[DFT-r2SCAN] MgHf2ZrN (P4/mmm, no. 123): quadrupole coupling size (Hf) = 3147 MHz, highest NQR line (Hf) = 673 MHz, field gradient Vzz (Zr) = -11.6 ×10²¹ V/m², field gradient's asymmetry (Zr) = 0.00, quadrupole coupling size (Zr) = 49.4 MHz, highest NQR line (Zr) = 14.8 MHz
[r2SCAN+U] Mg3Ni3PtO8 (R-3m, no. 166): quadrupole coupling size (Ni) = 2.51 MHz, highest NQR line (Ni) = 1.27 MHz
[r2SCAN+U] Cs2KPuO5 (Immm, no. 71): quadrupole coupling size (K) = 4.25 MHz, highest NQR line (K) = 2.13 MHz
[DFT-r2SCAN] spinel MnSc2Se4: quadrupole coupling size (Sc) = 1.75 MHz, highest NQR line (Sc) = 0.374 MHz, field gradient Vzz (Se) = 5.79 ×10²¹ V/m², field gradient's asymmetry (Se) = 0.00
[r2SCAN+rVV10] Tl2ThI4Cl2 (C2/m): quadrupole coupling size (Cl) = 5.30 MHz, highest NQR line (Cl) = 2.74 MHz
[DFT-r2SCAN] Sc4GaAsSe2 (P2/m, no. 10): quadrupole coupling size (As) = 8.38 MHz, highest NQR line (As) = 4.20 MHz
[DFT-r2SCAN] Y3MgN (Cmmm, no. 65): quadrupole coupling size (N) = 0.176 MHz, highest NQR line (N) = 0.137 MHz
[r2SCAN+U] Cu2CoF6 (C2/m): quadrupole coupling size (Co) = 82.2 MHz, highest NQR line (Co) = 17.6 MHz
[DFT-r2SCAN] Sr2MgIr4Ge3 (P-4m2, no. 115): quadrupole coupling size (Mg) = 1.40 MHz, highest NQR line (Mg) = 0.419 MHz
[DFT-r2SCAN] Hf6CuIn2 (P-62m, no. 189): quadrupole coupling size (In) = 321 MHz, highest NQR line (In) = 53.5 MHz
[r2SCAN+rVV10] BaZrCl6 (C2/c, no. 15): quadrupole coupling size (Zr) = 16.2 MHz, highest NQR line (Zr) = 4.82 MHz
[DFT-r2SCAN] TaVMn2Ir2Al2 (P-4m2, no. 115): quadrupole coupling size (V) = 0.107 MHz, highest NQR line (V) = 0.023 MHz, field gradient Vzz (Mn) = -0.84 ×10²¹ V/m², field gradient's asymmetry (Mn) = 0.96, quadrupole coupling size (Mn) = 6.70 MHz, highest NQR line (Mn) = 1.78 MHz